{"compound": "2H delafossite AuAlO₂", "method": "SG4", "softest optical mode frequency at q = 0 (negative if unstable) [1/cm]": 57.23}
{"compound": "Sc₂SnSi₃O₁₁", "space_group": "#1", "method": "r²SCAN+D3(BJ)", "softest optical mode frequency at q = 0 (negative if unstable) [1/cm]": 65.63}
{"compound": "Rb2SnMg2Te4", "space_group": "C2/m", "method": "PBEsol", "softest optical mode frequency at q = 0 (negative if unstable) [1/cm]": 39.72, "mean electronic dielectric constant ε∞": 7.222, "static refractive index n(0) averaged over directions": 2.687}
{"compound": "CsCuC₂", "space_group": "#123", "method": "PBEsol", "softest optical mode frequency at q = 0 (negative if unstable) [1/cm]": 26.91, "mean electronic dielectric constant ε∞": 3.766, "static refractive index n(0) averaged over directions": 1.941}
{"compound": "Cd₂Mg₃ZnS₆", "space_group": "#1", "method": "r2SCAN", "softest optical mode frequency at q = 0 (negative if unstable) [1/cm]": 56.01, "mean electronic dielectric constant ε∞": 4.522, "static refractive index n(0) averaged over directions": 2.127}
{"compound": "HfZrO", "space_group": "#156", "method": "PBEsol", "softest optical mode frequency at q = 0 (negative if unstable) [1/cm]": 101.2, "basal-plane resistivity due to electron-phonon scattering at 300 K [micro-ohm cm]": 37.35, "phonon-induced electrical resistivity in the c direction at 300 K [micro-ohm cm]": 13.91, "electron-phonon mass enhancement parameter λ": 0.341, "electronic MFP λe (T = 300 K) [nm]": 7.544}
{"compound": "Zr₂AgZn", "space_group": "#123", "method": "SOGGA", "softest optical mode frequency at q = 0 (negative if unstable) [1/cm]": 108.1}
{"compound": "Bi₃AlSe₆", "space_group": "#160", "method": "r²SCAN+D3(BJ)", "softest optical mode frequency at q = 0 (negative if unstable) [1/cm]": 15.91}